| formula | symmetry | case | theory | result |
|---|---|---|---|---|
| Co4PtNi (110) | Pmm2 | 4.1 Å thick film | PBEsol+DMFT | Sommerfeld constant 134.28 mJ/(mol K²) |
| Sc3TiCo4 | Im-3m | - | PBEsol, quasi-harmonic to first order, at constant pressure, with the electrons' part, if any | Cp at 300 K (PBEsol) 190.4 J/(mol K) |
| LaPdSb | P63/mmc | - | r2SCAN+rVV10 | energy above the convex hull 6 meV atom⁻¹; cohesive energy Ec 5.08 eV atom⁻¹; D(EF) 0.19 per eV per atom; band value of the electronic specific heat coefficient 1.32 mJ/(mol K²); crystal density 8.06 g/cm3; formation energy per atom including spin-orbit coupling -1.256 eV atom⁻¹ |
| ScPd5Ga2 | I4/mmm | - | r2SCAN | energy above the convex hull 0.0 meV atom⁻¹; cohesive energy Ec 4.55 eV atom⁻¹; D(EF) 0.23 per eV per atom; band value of the electronic specific heat coefficient 4.40 mJ/(mol K²); crystal density 9.88 g/cm3 |